Simulation summary

O$_{6}$SrTcTe in P312 by r2SCAN shifted to the HSE06 gap -> refractive index at 589 nm (across c) 2.11, refractive index at 589 nm (along c) 1.88